{"compound": "Ba3Zr2S7", "space_group": "P42/mnm", "method": "r2SCAN+rVV10", "cell volume V [Å³]": 1277, "number of formula units Z": 4}
{"compound": "NaLiSc2O4", "space_group": "R-3m", "method": "r²SCAN", "cell volume V (hexagonal axes, 24 atoms) [Å³]": 260.4, "volume per atom [Å³]": 10.85}
{"compound": "Sr2La2CoFeO8", "space_group": "Pm", "method": "r2SCAN+U", "unit-cell volume (Z = 1) [Å³]": 187.0, "volume per atom [Å³]": 13.36}
{"compound": "Mn2GeSiTe6", "space_group": "P31m", "method": "r²SCAN", "unit cell volume [Å³]": 300.2, "number of atoms in the cell": 10, "volume per atom [Å³]": 30.02}
{"compound": "ZrSiO4", "space_group": "Cmmm", "method": "SevenNet-l3i5 (machine-learned potential)", "unit cell volume (12 atoms) [Å³]": 127.9}
{"compound": "wurtzite-stannite Li2CdGeS4", "method": "revPBE", "unit cell volume (16 atoms) [Å³]": 362.4}
{"compound": "RuAg", "space_group": "Pm-3m", "method": "DFT-LDA", "unit cell volume (2 atoms) [Å³]": 29.08, "volume per atom [Å³]": 14.54}
{"compound": "Mg3Cu3Ge", "space_group": "R-3m", "method": "HSE", "cell volume V (hexagonal axes) [Å³]": 355.7, "number of atoms in the cell": 21, "volume per atom [Å³]": 16.94}
{"compound": "Nb8Pd", "space_group": "I4/mmm", "method": "r²SCAN", "cell volume V [Å³]": 317.7, "number of atoms in the cell": 18, "volume per atom [Å³]": 17.65}
{"compound": "NiAlF6", "space_group": "P4/mmm", "method": "r2SCAN+U", "cell volume V [Å³]": 97.76, "number of atoms in the cell": 8, "volume per atom [Å³]": 12.22}
{"compound": "LaCu", "space_group": "P63/mmc", "method": "GGA-PBEsol", "unit cell volume (Z = 4) [Å³]": 192.3}
{"compound": "Sr5In4", "space_group": "C2/m", "method": "r²SCAN", "cell volume V (18 atoms) [Å³]": 675.0}